CeRu4Sn6(001) [I-42m], 4.9 Å thin film / r2SCAN (remark: doubtful) / work function: 4.63 eV
Ba4Bi3O10(103) [I4/mmm], top layer BiO, then O / r2SCAN / work function: 3.24 eV